DFT results

formula & symmetry & case & functional & remark & result & measured \\
\hline
trigonal AlPdLiF$_{6}$ & P$\bar{3}$1c & at T = 300 K & r2SCAN meta-GGA & - & lattice thermal conductivity 6.4 W/(m K); isotopically pure lattice thermal conductivity 6.4 W/(m K); lattice thermal conductivity in 100 nm grains 4.5 W/(m K); lattice thermal diffusivity 2.1 mm²/s; isochoric heat capacity 3.04 MJ/(m³ K); heat capacity weighted anharmonic linewidth percent of frequency 3.0 & - \\
CuFe2O4 & P4122 & - & r2SCAN+U & - & magnetisation 0.16 T & CuFe2O4 (tetragonal spinel, I41/amd): saturation magnetisation = 0.17 T (298 K, slow cooled) \\
Y3CuO6 & P-1 & Mg on Y's site, site 2i at 0.39 0.47 0.73 & r2SCAN with HSE06 band edges & further charges may be stable & transition level above valence band (+1/-1) 1.12 eV; transition level below conduction band (+1/-1) 1.14 eV & - \\
orthorhombic Ga$_{2}$Mg$_{5}$Ba(010) slab & Immm & 12.2 Å thick film & DFT (PBEsol) & - & surface energy 0.75 J/m² & - \\
cubic TiW$_{3}$ & Pm$\bar{3}$n & - & MACE-MPA-0 (machine-learned potential) & - & volume 16.3 Å³ per atom & - \\
rhombohedral Sc$_{2}$O$_{3}$ & R$\bar{3}$c & at T = 600 K & r2SCAN meta-GGA & - & median free path (heat carriers) 19 nm; median speed (heat carriers) 4.5 km/s; median lifetime (heat carriers) 3.9 ps & - \\
orthorhombic Mo$_{4}$Ti$_{2}$Si$_{5}$ & Ibam & - & r2SCAN meta-GGA & - & volume 14.4 Å³ per atom & - \\
tetragonal AgCaAs & P4/nmm & - & r2SCAN meta-GGA & - & field gradient Vzz (As) 10.9 ×10²¹ V/m²; field gradient's asymmetry (As) 0.00; quadrupole coupling size (As) 82.2 MHz; highest NQR line (As) 41.1 MHz & - \\